DFT results

- Be₂SiON₂ (space group P6₃mc, #186): r2SCAN unit-cell volume 284.8 Å³, number of formula units Z 6, volume per atom 7.910 Å³
- CoPt2NiAl4 (space group Pm): PBE unit-cell volume 112.4 Å³, number of atoms in the cell 8
- MgSiAs₂ (space group Pna2₁, #33): PBEsol unit-cell volume (Z = 4) 374.5 Å³, volume per atom 23.41 Å³
- Gd₃Bi₅O₁₂ (space group I-43m, #217): r2SCAN unit-cell volume 1359 Å³, number of formula units Z 4, volume per atom 16.99 Å³
- TiTaAgAl₃ (space group Amm2, #38): PBE unit-cell volume 198.6 Å³, number of atoms in the cell 12, volume per atom 16.55 Å³
- PbPdF4 (space group I4/mcm): r²SCAN+rVV10 unit-cell volume 368.9 Å³, number of atoms in the cell 24
- CuAu-ordered Ga2AsP (space group P-4m2): PBE+D3(BJ) unit-cell volume 86.67 Å³, number of formula units Z 1
- YSc₂Si₂ (space group I4/mmm, #139): r2SCAN unit-cell volume (Z = 2) 212.4 Å³
- VPd₆Cu₂ (space group C2/m, #12): PBEsol unit-cell volume 246.1 Å³, number of atoms in the cell 18, volume per atom 13.67 Å³
- Sc₇W₁₂ReO₄₈ (space group P1, #1): r2SCAN unit-cell volume (68 atoms) 1242 Å³
- Mg₃Ni₂Al₉ (space group Immm, #71): r²SCAN+rVV10 unit-cell volume 460.3 Å³, number of atoms in the cell 28, volume per atom 16.44 Å³
- CaFe₄Sb₁₂ skutterudite: vdW-DF-cx unit-cell volume 752.4 Å³, number of formula units Z 2